Within r²SCAN, FeWTa2 in P4/mmm, tetragonal is found to have a magnetisation of 0.19 T and a spin polarisation at Fermi level of 23 %. La4GeBi in P21/m, monoclinic was studied in r²SCAN, where its largest spin moment within a sphere equals 0.25 μB and its best other order less best altermagnet equals -27 meV per magnetic atom. Co2ZnF6 in P-31m, trigonal was studied in r2SCAN+U, where its volume equals 11.4 Å³ per atom. Cs2Tl3InBr6 in C2/m was studied in r2SCAN+rVV10, where its electron mass (along c) equals 0.34 m_e, its electron mass (along b) equals 0.35 m_e and its electron mass (normal to the bc plane) equals 14 m_e. BeCdS2 in P-4m2, tetragonal was studied in r2SCAN shifted to the HSE06 gap, where its onset of direct absorption at 1 per μm equals 3.27 eV, its calculated onset above band gap equals 0.04 eV, its onset of direct absorption at 10 per μm equals 4.43 eV, its direct absorption at 589 nm equals 0.00 per μm and its efficiency of an ideal solar cell 0.5 μm thick by direct absorption equals 2.3 %. Within r²SCAN, ordered Sr0.5Ca0.5Mg in P4/mmm, tetragonal is found to have a unscreened plasma energy of free electrons of 5.03 eV, a least unscreened plasma energy over polarisations of 4.98 eV, a lowest plasmon of 9.28 eV, a plasmonic quality −ε1/ε2 at 633 nm of 0.59, a sunlight absorbed by an opaque piece of 32 % and a daylight through a 10 nm film of 39 %. chalcopyrite CuAlSe2 in I-42d was studied in r²SCAN, where its net magnetic moment equals 0.00 μB per atom. Within RPBE, the (111) surface of Fe2Ga5Si in Pnnm (slab: large) is found to have an adsorption energy of H by RPBE of -0.32 eV, an adsorption energy of S by RPBE of -1.38 eV and an adsorption energy of H less that of S by RPBE of 1.06 eV. Holes in antimonselite (Sb2Se3) was studied in r2SCAN with spin–orbit coupling (remark: The undoped crystal's own electrons and holes change the coefficient by 10 μV/K or more up to 10¹⁸ per cm³ at 900 K, and the second set's often at heavier doping and lower temperature too. Those values hang on the gap, and on giving electrons and holes the same relaxation time. r2SCAN usually makes a gap too narrow. HSE06 gives these bands a gap of 1.31 eV), where its highest power factor over relaxation time (300 K) equals 10 ×10¹⁰ W/(m K² s), its highest power factor over relaxation time (600 K) equals 18 ×10¹⁰ W/(m K² s) and its highest power factor over relaxation time (900 K) equals 30 ×10¹⁰ W/(m K² s). Within r2SCAN+rVV10, ErY3Cu4Ge4 in P63mc is found to have a bulk modulus of 91 GPa. Within r²SCAN, the (111) surface of L21 GaTaCo2 (a half layer of Ga termination above Co) is found to have a surface energy of 2.83 J/m². Within HSE06, the (01-12) surface of RhLaF6 in R-3, rhombohedral (F termination above 2 F, from the bulk band edges) is found to have a surface electron affinity of 3.22 eV. GaCu2O4 in R-3m, rhombohedral was studied in r²SCAN, where its net magnetic moment equals 0.00 μB per atom. Within r2SCAN+rVV10, non-crystalline SiCaON (35.1 at.% Si, 7.7 at.% Ca, 15.4 at.% O and 41.7 at.% N) (remark: a learned potential made the glass) is found to have a density of 2.913 g/cm³, a Young's modulus of 169.987 GPa, a mean coordination of the cations of 4.393, a mean bond length of 1.915 Å and a formation energy of -1.654 eV/atom. Within r2SCAN+rVV10, C22H12MnO8 in P-1 is found to have an energy above hull of 188 meV/atom, a cohesive energy of 5.62 eV/atom and a density of 1.85 g/cm³. Cr2YSiC in Cmcm, orthorhombic was studied in r²SCAN, where its plasma frequency equals 2.08 eV, its rms Fermi velocity equals 2.47 ×10⁵ m/s, its resistivity times mean free path equals 29.8 ×10⁻¹⁶ Ω m², its lowest plasma frequency equals 2.01 eV, its highest plasma frequency equals 2.13 eV and its resistivity times mean free path along best axis equals 27.3 ×10⁻¹⁶ Ω m². 2H-GaCuO2 was studied in r²SCAN, where its electronic permittivity equals 5.47, its ionic permittivity equals 4.35, its refractive index equals 2.34, its birefringence equals 0.308, its reflectance below the gap equals 0.161 and its electronic polarisability equals 6.22 Å³ per formula unit. Within HSE06, C16H14BN6Tl in P21, monoclinic is found to have a calculated least direct gap of 4.03 eV, a calculated band gap with spin-orbit coupling of 3.97 eV and a calculated least direct gap with spin-orbit coupling of 3.99 eV. Within r2SCAN+U, spinel Mn2ZnO4 (for T = 600 K) is found to have a cubic forces at classical thermal displacements percent of harmonic of 22, a four phonon percent of heat carrying phonons scattering of 11 and a tunnelling percent of conductivity of 8. Within r²SCAN, V3Ca5O13 in P63/m, hexagonal is found to have a formation energy of -3.02 eV per atom. SnAl3Au4Ca2 in P-4m2, tetragonal was studied in r²SCAN, where its permittivity at 633 nm (ε1) equals -11 and its permittivity at 633 nm (ε2) equals 24. C18H14ClNO3 in P21, monoclinic was studied in r2SCAN+rVV10, where its mean Bader basin volume (C) equals 9.5 Å³, its mean Bader basin volume (H) equals 6.5 Å³, its mean Bader basin volume (O) equals 16.9 Å³, its mean Bader basin volume (N) equals 12.2 Å³ and its mean Bader basin volume (Cl) equals 29.4 Å³. Mn3Rb2S4 in Ibam, orthorhombic was studied in r²SCAN, where its bulk modulus equals 30 GPa. ScGe6Te2 in R-3m, rhombohedral was studied in r²SCAN, where its volume equals 26.0 Å³ per atom.